DFT results

Calculations on In1 N1 Y2 Zr1 in P4/mmm, tetragonal with r2SCAN yield a Drude plasma frequency of 3.24 eV, a Fermi-surface rms average of v_F of 4.71 ×10⁵ m/s, an interconnect figure of merit ρλ of 22.5 ×10⁻¹⁶ Ω m², a ħω_p,min of 3.23 eV, a maximum plasma frequency of 3.24 eV and a product of resistivity and electron mean free path along the most favourable axis of 21.6 ×10⁻¹⁶ Ω m².
With LAK, we obtain for Al1 Fe6 Si1 in P4/mmm, tetragonal a density of states within about 0.2 eV of the Fermi energy of 0.386 states/eV per atom, a spin polarization near E_F of 5.98 % and a highest spin magnetic moment among all atomic sites of 2.723 μ_B.
Calculations on the Fe1 Ga3 Sc4(110) surface in P4/mmm, tetragonal (11.3 Å film) with HSE06 yield a density of states within about 0.2 eV of the Fermi energy of 0.440 states/eV per atom.
With r2SCAN with HSE06 band edges, we obtain for a F-on-O substitution in Ga4 O15 Sr6 Y2 in C2, monoclinic (site 4c at 0.07 0.64 0.69) a zero-phonon line for hole capture in charge state -1 of 3.64 eV, a reorganization energy for hole capture by the q = -1 defect of 1.46 eV, an avg. phonon energy (h⁺ capture at q = -1) of 48 meV, a classical NMP hole-capture barrier (initial charge state -1) of 0.81 eV, an E_em (radiative h⁺ capture, initial charge -1) of 2.18 eV and an emission linewidth at room temperature for hole capture by the -1 charge state of 0.73 eV.
Calculations on Ba1 F7 Mg1 Ti1 in P21/c, monoclinic with r2SCAN+U yield a second-order elastic constant C46 of -7.2 GPa.
Calculations on MgZn4Se3Te2 in R3m with B3LYP yield a mean atomic volume of 27.3 Å³ per atom.
With r2SCAN, we obtain for Ag1 Al2 Mg1 Sc4 in R-3m, rhombohedral an imaginary part of the dielectric constant due to interband transitions at 3 eV of 9.9 and an imaginary part of the dielectric constant due to interband transitions at 5 eV of 7.1.
With PBE0, we obtain for In6TiGa11Sb18 in P1 a calculated largest gap near E_F of 1.330 eV, a calculated occupied-unoccupied gap of 1.330 eV and a highest spin magnetic moment among all atomic sites of 0.977 μ_B.
Calculations on Fe9 La1 Si4 in I4/mcm, tetragonal with r2SCAN yield a V_zz(La) of -4.24 ×10²¹ V/m², a quadrupole asymmetry parameter for lanthanum of 0.00, a La quadrupolar coupling constant C_Q (absolute value) of 21.1 MHz, a highest La NQR frequency of 4.53 MHz, a V_zz(Si) of -1.96 ×10²¹ V/m² and a quadrupole asymmetry parameter for silicon of 0.68.
With r2SCAN, we obtain for the Ca1 Nb1 O3(001) surface in Pnma, orthorhombic (8.2 Å film) a vacuum work function of 2.68 eV.
Calculations on C14H16S4 in P-1, triclinic with r2SCAN + spin-orbit coupling yield a valence-band spin splitting Δ_v of 0.00 meV, a k-linear spin-splitting coefficient of the valence band of 0.00 eV Å, a magnitude of the conduction-band spin splitting of 0.00 meV and a spin-splitting coefficient α_CB of 0.00 eV Å.
With r2SCAN+rVV10 with HSE06 band edges, we obtain for the GaF3 (10-14) [R-3c]/BaTiO3 (010) [Amm2] heterointerface a valence band offset (GaF3 relative to BaTiO3) of -3.62 eV and a conduction band offset (GaF3 relative to BaTiO3) of 0.62 eV.
Calculations on ZrNiIn5 in P4/mmm with r2SCAN yield an In 5p orbital occupancy per atom of 2.1 and a centre of gravity of the occupied In 5p states with respect to the Fermi energy of -3.91 eV.
Calculations on a complex of a Zn-site vacancy and a N-on-O substitution in Ga1 In1 O4 Zn1 in P2/m, monoclinic (an ordered alloy) with PBE0 (remark: N_O–v_Zn(+3) can rearrange into a lower defect; the host may rearrange around N_O–v_Zn(+3); N_O–v_Zn can rearrange into a lower defect; N_O(+4) may not be converged) yield an association energy (positive means attraction) for (N(O)-V(Zn)) (q = +3) formed from N(O) (q = +4) + V(Zn) (q = -1) of 5.09 eV.
With r2SCAN, we obtain for ordered Ta0.625Nb0.375 in P4/mmm, tetragonal (-0.75% biaxial strain in the (001) plane) a relative change in the (001) interplanar spacing of 0.866 %.
Calculations on Au1 Ba1 in Pnma, orthorhombic (+1.5% uniaxial strain along [010], other dimensions held) with PBEsol yield a density of states within about 0.2 eV of the Fermi energy of 0.627 states/eV per atom, a strain-induced change in total energy of 1.034 meV atom⁻¹ and a tension-positive uniaxial stress of 0.805 GPa.
Calculations on Ag1 Cu1 F6 Mg1 in P-31c, trigonal with r2SCAN shifted to the HSE06 gap yield a calculated energy difference ΔE (absorption onset minus band gap) of 0.00 eV and a photon energy at which the direct absorption coefficient reaches 10 μm⁻¹ of 1.33 eV.
With r2SCAN, we obtain for Ag1 Hf1 W1 in P4/nmm, tetragonal a mass per unit volume of 14.56 g/cm³, an average nearest-neighbor distance ⟨d_NN⟩ of 2.819 Å, a lattice parameter a of 3.301 Å, a lattice parameter c of 9.843 Å and a mean distance between the tungsten site and the 14 closest atoms of 3.027 Å.
Calculations on F6 O4 Pb1 Zr3 in Fm-3m, cubic with r2SCAN with independent particles and HSE06's gap, at long wavelengths yield a long-wavelength birefringence in the independent-particle approximation of 0.000 and a n(0) (IPA) of 1.96.
With r2SCAN, we obtain for Ba1 Ga6 Mg2 in Immm, orthorhombic a closest Ga–Ga contact distance of 2.50 Å, a minimum magnesium–gallium bond distance d_min of 2.70 Å and a minimum barium–gallium bond distance d_min of 3.37 Å.
With r2SCAN, we obtain for Mo1 Si6 Ti2 in C222, orthorhombic a second-order elastic constant C44 of 128 GPa, a second-order elastic constant C55 of 127 GPa and a second-order elastic constant C66 of 159 GPa.
With HSE03, we obtain for the Al2 As3 Ga3 N2(11-20) surface in R3m, rhombohedral (3.7 Å film) a calculated band gap of 2.74 eV.
With r2SCAN, we obtain for As1 K1 O6 Te1 in P312, trigonal a V_zz(K) of -2.73 ×10²¹ V/m², a quadrupole asymmetry parameter for potassium of 0.00, a K quadrupolar coupling constant C_Q (absolute value) of 3.98 MHz, a highest K NQR frequency of 1.99 MHz, a V_zz(As) of 1.14 ×10²¹ V/m² and a quadrupole asymmetry parameter for arsenic of 0.00.
Calculations on non-crystalline Ta5Si2N3 with r2SCAN (remark: a learned potential made the glass) yield a dens. of 12.0 g/cm³.
Calculations on Na1 P2 S6 Y1 in P-1, triclinic with r2SCAN yield an E above hull of 0.0 meV atom⁻¹, an E_coh of 4.06 eV atom⁻¹ and a mass per unit volume of 2.68 g/cm³.
With r2SCAN, we obtain for Ga6 Ni5 in Immm, orthorhombic an unscreened free-carrier plasma energy ħω_p of 4.87 eV, a lowest of the three principal unscreened plasma energies of 4.14 eV, a position of the lowest plasmon resonance of 15.70 eV, a localized surface plasmon resonance quality factor −ε_1/ε_2 at 633 nm of 0.04, a fraction of incident sunlight absorbed by an opaque specimen of 39 % and a visible light transmittance of a 10 nm film of 32 %.
With r2SCAN+rVV10, we obtain for Br8 Ga2 K1 Tl1 in R-3, rhombohedral a highest Ga NQR frequency of 2.37 MHz.
Calculations on CoSi (100) [P213] on a KCl (100) [Fm-3m] substrate with r2SCAN+rVV10 yield a shortest nearest-neighbour distance across the interface of 2.50 Å and an interfacial dipole of 2.09 eV.
With r2SCAN, we obtain for Ag2 Rh1 Y1 in I4/mmm, tetragonal an Y 4d PDOS at E_F (states/eV/Y atom) of 0.46, a Rh 4d PDOS at E_F (states/eV/Rh atom) of 0.25 and an Ag 4d PDOS at E_F (states/eV/Ag atom) of 0.017.
With r2SCAN, we obtain for B1 Pd2 Rh1 Sr1 in P4/mmm, tetragonal a L* value of 81, an a* (CIELAB colour) of -3, a CIELAB b* (+ yellow, − blue) of 6 and a colour coordinate C* (CIELAB) of 6.
With r2SCAN, we obtain for NaLi3Np2Se6 in C2/m a largest local spin moment inside an integration sphere of 3.00 μ_B.
With r2SCAN, harmonic, we obtain for N3 Ti4 Zn1 in P63/mmc, hexagonal a maximum phonon energy ħω_max (r²SCAN) of 616 cm⁻¹, a lowest r2SCAN vibrational frequency among modes that double the unit cell (negative for an imaginary mode) of 32 cm⁻¹, an upper-to-lower edge frequency ratio of the lowest phonon band gap (r2SCAN, 1 if no gap) of 1.32 and a r2SCAN harmonic volumetric specific heat at 298 K of 2.835 MJ/(m³·K).